DFT results

Compound; Symmetry; Case; Method; Remark; Result
LuCoO3 perovskite; Pnma; -; r2SCAN; -; energy of formation -2.59 eV/atom
C18H14FNO4; P21; -; r2SCAN+rVV10 shifted to the HSE06 gap; -; "refractive index at 589 nm (at 22° from a) 1.64; refractive index at 589 nm (along b) 1.81; refractive index at 589 nm (at 28° from c) 1.90"
cubic Cr3B7O13Cl; -; -; r2SCAN+U; -; "mean Bader charge (Cr) 1.52 e; mean Bader charge (B) 2.43 e; mean Bader charge (O) -1.60 e; mean Bader charge (Cl) -0.83 e"
CoSnGe; F-43m; -; r2SCAN; -; energy of formation 0.08 eV/atom
tin dithiocyanate (Sn(SCN)2); P-1; -; r2SCAN+rVV10 and r2SCAN; -; "electron Frohlich coupling 4.53; electron polaron binding 105 meV; hole Frohlich coupling 3.65; hole polaron binding 84 meV; mean longitudinal polar phonon 22 meV"
Cu2HfSe3; C2/m; -; r2SCAN+rVV10; -; "density 7.35 g/cm³; energy above competing phases -1 meV/atom; cohesive energy 4.69 eV/atom"
NiGe2; Fm-3m; (331) surface, no spin; r2SCAN; -; work function 4.65 eV
Pd7InSe2; I4/mmm; -; r2SCAN; -; "absorption of a small sphere in water (400 to 700 nm) 21 μm²/μm³; absorption of a small sphere in water (700 to 1350 nm) 4.4 μm²/μm³"
LiScPdGe; F-43m; -; r2SCAN; -; "energy above hull 0.0 meV/atom; cohesive energy 4.19 eV/atom; density 6.27 g/cm³"
gallium(II) oxide (GaO); P41212; free holes; r2SCAN+SOC; The holes are so heavy that they may hop rather than move in bands, which the calculation assumes; "highest power factor over relaxation time (300 K) 18 ×10¹⁰ W/(m K² s); highest power factor over relaxation time (600 K) 25 ×10¹⁰ W/(m K² s); highest power factor over relaxation time (900 K) 25 ×10¹⁰ W/(m K² s)"
LaPd4Si12; Im-3; -; r2SCAN; -; states at the Fermi level 0.51 per eV per atom
Ag2Cu3Cl8; C2/m; -; r2SCAN+U; -; "energy above hull 27 meV/atom; density 3.93 g/cm³"
LaNiN3; C2/m; -; r2SCAN; -; "energy above hull 48 meV/atom; cohesive energy 5.17 eV/atom; density 4.98 g/cm³"
InGaPSb; Pmm2; +3% biaxial strain in the (100) plane; PET-OMat-S (machine-learned potential); -; "energy relative to the unstrained cell 14.24 meV/atom; mean in-plane stress, positive in tension 2.572 GPa"
LaMoN3; C2/c; holes; HSE06+SOC; -; "highest power factor over relaxation time (300 K) 17 ×10¹⁰ W/(m K² s); highest power factor over relaxation time (600 K) 29 ×10¹⁰ W/(m K² s); highest power factor over relaxation time (900 K) 32 ×10¹⁰ W/(m K² s)"
NbRhPtCu; I-4m2; -; r2SCAN; -; "nearest neighbours (Nb–Pt) 2.71 Å; nearest neighbours (Nb–Rh) 2.71 Å; nearest neighbours (Rh–Cu) 2.71 Å"